DFT results

Crystal & Symmetry & Case & Method & Result \\
\hline
tetragonal Co2 K1 P2 & I4/mmm & spin-orbit: if heavy & r²SCAN & r2SCAN resistivity of a square wire of width 8 nm at room temperature, including any spin-orbit correction 23.0 μΩ·cm \\
rhombohedral C2 Nb1 Ti1 & R$\bar{3}$m & - & r²SCAN & r2SCAN resistivity of a square wire of width 8 nm at room temperature, including any spin-orbit correction 32.8 μΩ·cm; r2SCAN Drude scattering time τ of electrons at room temperature, including any SOC correction 7.5 fs; phonon-limited resistivity at 77 K from the Ziman formula (r2SCAN, including any spin-orbit correction) 1.40 μΩ·cm; bare plasma frequency from the r2SCAN functional, after any correction for spin-orbit effects 5.92 eV; (1/ρ)(dρ/dT) of the phonon-limited resistivity at room temperature in r2SCAN with any SOC correction 0.465 % per K; resistivity anisotropy ρ$_{max}$/ρ$_{min}$ (r2SCAN, with any spin-orbit correction) 1.06 \\